DFT results

compound  symmetry  functional  reflectance at 450 nm [%]  reflectance at 550 nm [%]  reflectance at 633 nm [%]  reflectance at 650 nm [%]
tetragonal Al2 Ni1 Ti1  P4/mmm  r2SCAN  47  49  53  53
tetragonal Fe1 Ge1 N1 U1  P4/nmm  r2SCAN  45  45  43  43
MoCrGa  I4mm  r2SCAN  52  56  56  56
Sr2CaPdPt8  R-3m  r2SCAN  53  60  63  64
AgGe2SbTe4  Fmm2  r2SCAN+rVV10  67  69  68  68
orthorhombic Fe1 Ga1 Nb1  Imma  r2SCAN  52  53  55  56
tetragonal As1 Pt1 Sr1  I4<sub>1</sub>md  r2SCAN  34  43  44  46
orthorhombic Pd3 Sb1  Pmmn  r2SCAN  46  54  56  56